compound, symmetry, case, method, remark, result, observed
Cu3AsSe4, No. 31, -, DFT-r2SCAN, -, shear modulus μ 28 GPa; Young's modulus 74 GPa, "Cu3AsSe4 (I-42m): shear modulus 25.2 GPa (298 K, ultrasound), Young's modulus 70 GPa (298 K)"
Rb2HgBrCl3, No. 71, -, r2SCAN+rVV10, -, electron DOS mass mde 0.63 mₑ; effective density of states in the conduction band at 300 K 1.3e+19 cm⁻³; ΔE to next CB 3.02 eV; hole mass 0.51 mₑ; hole density-of-states effective mass 1.5 mₑ; 300 K effective density of valence-band states NV 4.5e+19 cm⁻³, -
R-3m PdCoO2(01-12) on F-43m GaSb(110), -, -, r2SCAN+rVV10, this method failed a lab check: work of separation, work of separation per unit area 1.18 J m-2, -
a-Ta0.9Y0.1O2.4 on a GaN substrate, -, -, r2SCAN with hybrid band edges, a learned potential made the glass; this method failed a lab check: barrier for electrons, conduction band offset (Ta0.9Y0.1O2.4 relative to GaN) 1.217 eV, -
Ga2GeS4, Cccm, -, DFT-HSE06, -, calculated energy band gap 2.78 eV, -
RbBiSTe, No. 160, -, PET-OMAD-S (machine-learned potential), -, K0 31 GPa, -
K3LiSi4, Pnma, -, DFT-r2SCAN, -, specific isochoric heat capacity cv at T = 298 K 0.765 J/g·K, -
CrFePd6, No. 123, -, DFT-r2SCAN, -, Cr 3d PDOS at EF (states/eV/Cr atom) 1.41; Fe 3d PDOS at EF (states/eV/Fe atom) 0.71; Pd 4d PDOS at EF (states/eV/Pd atom) 0.75, -
Y2OI3, No. 12, -, DFT-HSE06, -, calculated energy band gap 0.90 eV, -
KLiBeF4, P63, electrons, HSE06 + spin-orbit coupling, -, (S²σ/τ)_max at T = 300 K 3.4 ×10¹⁰ W/(m K² s); (S²σ/τ)_max at T = 600 K 9.6 ×10¹⁰ W/(m K² s); (S²σ/τ)_max at T = 900 K 17 ×10¹⁰ W/(m K² s), -
Y3IrAg2In3, P-62m, -, DFT-r2SCAN, -, mean imaginary part of the interband dielectric function from 800 to 2500 nm 30, -
ZrMoS4, No. 59, uniaxial [100] strain of +3.6%, r2SCAN+D3(BJ), -, lattice parameter a 3.459 Å; b-axis lattice constant 11.98 Å; c-axis length 5.837 Å; D_calc 4.330 g/cm^3; average nearest-neighbor distance 2.455 Å; smallest first-neighbour distance of molybdenum 2.433 Å, -